{"formula": "tetragonal Ni3FeTi8", "sg": "P4/mmm", "xc": "r2SCAN", "energy above the convex hull [meV/atom]": 19, "cohesive energy [eV per atom]": 4.90, "total density of states (TDOS) at E_F [per eV per atom]": 0.76, "bare Sommerfeld coefficient [mJ/(mol K²)]": 21.5, "crystallographic density D_x [g/cc]": 5.94}
{"formula": "tetragonal V3CaO6", "sg": "P42/nmc", "xc": "r2SCAN+U", "energy above the convex hull [meV/atom]": 44, "total density of states (TDOS) at E_F [per eV per atom]": 0.14, "bare Sommerfeld coefficient [mJ/(mol K²)]": 3.4, "crystallographic density D_x [g/cc]": 4.61}
{"formula": "orthorhombic In4PdIrSr2", "sg": "Amm2", "xc": "r2SCAN", "energy above the convex hull [meV/atom]": 1, "cohesive energy [eV per atom]": 3.66, "total density of states (TDOS) at E_F [per eV per atom]": 0.42, "bare Sommerfeld coefficient [mJ/(mol K²)]": 8.00, "crystallographic density D_x [g/cc]": 7.91, "formation energy with SOC [eV per atom]": -0.605}
{"formula": "ZrTaSb", "sg": "I4/mmm", "xc": "r2SCAN", "energy above the convex hull [meV/atom]": 13, "cohesive energy [eV per atom]": 5.94, "total density of states (TDOS) at E_F [per eV per atom]": 0.45, "bare Sommerfeld coefficient [mJ/(mol K²)]": 3.18, "crystallographic density D_x [g/cc]": 10.35, "formation energy with SOC [eV per atom]": -0.548}
{"formula": "LaCuPb", "sg": "P63/mmc", "xc": "r2SCAN", "energy above the convex hull [meV/atom]": 33, "cohesive energy [eV per atom]": 4.08, "total density of states (TDOS) at E_F [per eV per atom]": 0.16, "bare Sommerfeld coefficient [mJ/(mol K²)]": 1.11, "crystallographic density D_x [g/cc]": 8.76, "formation energy with SOC [eV per atom]": -0.545}
{"formula": "tetragonal NiCrCaAs2", "sg": "I-4m2", "xc": "r2SCAN", "energy above the convex hull [meV/atom]": 38, "cohesive energy [eV per atom]": 3.87, "total density of states (TDOS) at E_F [per eV per atom]": 0.25, "bare Sommerfeld coefficient [mJ/(mol K²)]": 2.95, "crystallographic density D_x [g/cc]": 5.47}
{"formula": "tetragonal Ni4MgP3", "sg": "P4/mmm", "xc": "r2SCAN", "energy above the convex hull [meV/atom]": 7, "cohesive energy [eV per atom]": 4.39, "total density of states (TDOS) at E_F [per eV per atom]": 0.53, "bare Sommerfeld coefficient [mJ/(mol K²)]": 9.92, "crystallographic density D_x [g/cc]": 5.82}
{"formula": "monoclinic Ga3CoLa6", "sg": "P21/c", "xc": "r2SCAN", "energy above the convex hull [meV/atom]": 100, "cohesive energy [eV per atom]": 4.04, "total density of states (TDOS) at E_F [per eV per atom]": 0.97, "bare Sommerfeld coefficient [mJ/(mol K²)]": 23.0, "crystallographic density D_x [g/cc]": 6.55}
{"formula": "tetragonal ZnAuMg2Sr", "sg": "I4mm", "xc": "r2SCAN", "energy above the convex hull [meV/atom]": 25, "cohesive energy [eV per atom]": 2.45, "total density of states (TDOS) at E_F [per eV per atom]": 0.56, "bare Sommerfeld coefficient [mJ/(mol K²)]": 6.55, "crystallographic density D_x [g/cc]": 5.57, "formation energy with SOC [eV per atom]": -0.438}
{"formula": "tetragonal LaCa3Se4", "sg": "I4/mmm", "xc": "r2SCAN+rVV10", "energy above the convex hull [meV/atom]": 46, "cohesive energy [eV per atom]": 4.98, "total density of states (TDOS) at E_F [per eV per atom]": 0.25, "bare Sommerfeld coefficient [mJ/(mol K²)]": 4.72, "crystallographic density D_x [g/cc]": 4.52}
{"formula": "rhombohedral Ni7Sr3B2", "sg": "R-3m", "xc": "r2SCAN", "energy above the convex hull [meV/atom]": 51, "cohesive energy [eV per atom]": 4.35, "total density of states (TDOS) at E_F [per eV per atom]": 0.22, "bare Sommerfeld coefficient [mJ/(mol K²)]": 6.2, "crystallographic density D_x [g/cc]": 6.68}
{"formula": "BaSc2Sb2", "sg": "I4/mmm", "xc": "r2SCAN+rVV10", "energy above the convex hull [meV/atom]": 67, "cohesive energy [eV per atom]": 4.30, "total density of states (TDOS) at E_F [per eV per atom]": 0.53, "bare Sommerfeld coefficient [mJ/(mol K²)]": 6.30, "crystallographic density D_x [g/cc]": 5.05, "formation energy with SOC [eV per atom]": -1.053}
{"formula": "Cr2NiPd6", "sg": "Fmmm", "xc": "r2SCAN", "energy above the convex hull [meV/atom]": 33, "cohesive energy [eV per atom]": 4.14, "total density of states (TDOS) at E_F [per eV per atom]": 0.88, "bare Sommerfeld coefficient [mJ/(mol K²)]": 18.63, "crystallographic density D_x [g/cc]": 10.41}
{"formula": "monoclinic ZnCuRh6", "sg": "C2/m", "xc": "r2SCAN", "energy above the convex hull [meV/atom]": 21, "cohesive energy [eV per atom]": 4.84, "total density of states (TDOS) at E_F [per eV per atom]": 0.79, "bare Sommerfeld coefficient [mJ/(mol K²)]": 14.88, "crystallographic density D_x [g/cc]": 11.55}
{"formula": "TiPt3Al2", "sg": "P-3m1", "xc": "r2SCAN", "energy above the convex hull [meV/atom]": 80, "cohesive energy [eV per atom]": 5.81, "total density of states (TDOS) at E_F [per eV per atom]": 0.52, "bare Sommerfeld coefficient [mJ/(mol K²)]": 7.32, "crystallographic density D_x [g/cc]": 12.66, "formation energy with SOC [eV per atom]": -0.972}
{"formula": "La4ZnTe3", "sg": "Cmmm", "xc": "r2SCAN+rVV10", "energy above the convex hull [meV/atom]": 28, "cohesive energy [eV per atom]": 4.70, "total density of states (TDOS) at E_F [per eV per atom]": 0.49, "bare Sommerfeld coefficient [mJ/(mol K²)]": 9.28, "crystallographic density D_x [g/cc]": 6.31, "formation energy with SOC [eV per atom]": -1.430}
{"formula": "tetragonal Sr5Ba2Sb3O2", "sg": "I4/mmm", "xc": "r2SCAN+rVV10", "energy above the convex hull [meV/atom]": 32, "cohesive energy [eV per atom]": 4.21, "total density of states (TDOS) at E_F [per eV per atom]": 0.40, "bare Sommerfeld coefficient [mJ/(mol K²)]": 11.4, "crystallographic density D_x [g/cc]": 5.09, "formation energy with SOC [eV per atom]": -1.858}
{"formula": "La2Ni2ZnGa3", "sg": "Cmmm", "xc": "r2SCAN", "energy above the convex hull [meV/atom]": 7, "cohesive energy [eV per atom]": 4.00, "total density of states (TDOS) at E_F [per eV per atom]": 0.68, "bare Sommerfeld coefficient [mJ/(mol K²)]": 12.88, "crystallographic density D_x [g/cc]": 7.06}
{"formula": "tetragonal ZnFe5Sc2B2", "sg": "P4/mbm", "xc": "r2SCAN", "energy above the convex hull [meV/atom]": 185, "cohesive energy [eV per atom]": 4.70, "total density of states (TDOS) at E_F [per eV per atom]": 0.49, "bare Sommerfeld coefficient [mJ/(mol K²)]": 11.4, "crystallographic density D_x [g/cc]": 6.34}
{"formula": "tetragonal Ga12AuY3", "sg": "P4/mmm", "xc": "r2SCAN", "energy above the convex hull [meV/atom]": 116, "cohesive energy [eV per atom]": 3.49, "total density of states (TDOS) at E_F [per eV per atom]": 0.33, "bare Sommerfeld coefficient [mJ/(mol K²)]": 12.6, "crystallographic density D_x [g/cc]": 7.16, "formation energy with SOC [eV per atom]": -0.375}
{"formula": "tetragonal In2La2Sr", "sg": "P4/mbm", "xc": "r2SCAN", "energy above the convex hull [meV/atom]": 58, "cohesive energy [eV per atom]": 3.40, "total density of states (TDOS) at E_F [per eV per atom]": 0.68, "bare Sommerfeld coefficient [mJ/(mol K²)]": 8.00, "crystallographic density D_x [g/cc]": 5.59}
{"formula": "CaRu4Sb12", "sg": "Im-3", "xc": "r2SCAN", "energy above the convex hull [meV/atom]": 5, "cohesive energy [eV per atom]": 3.73, "total density of states (TDOS) at E_F [per eV per atom]": 0.51, "bare Sommerfeld coefficient [mJ/(mol K²)]": 20.6, "crystallographic density D_x [g/cc]": 7.77, "formation energy with SOC [eV per atom]": -0.324}
{"formula": "MgNiGa5", "sg": "P4/mmm", "xc": "r2SCAN", "energy above the convex hull [meV/atom]": 77, "cohesive energy [eV per atom]": 3.09, "total density of states (TDOS) at E_F [per eV per atom]": 0.30, "bare Sommerfeld coefficient [mJ/(mol K²)]": 4.97, "crystallographic density D_x [g/cc]": 6.31}
{"formula": "Mg5In4Bi", "sg": "P4/mmm", "xc": "r2SCAN", "energy above the convex hull [meV/atom]": 90, "cohesive energy [eV per atom]": 2.13, "total density of states (TDOS) at E_F [per eV per atom]": 0.41, "bare Sommerfeld coefficient [mJ/(mol K²)]": 9.8, "crystallographic density D_x [g/cc]": 5.52, "formation energy with SOC [eV per atom]": -0.086}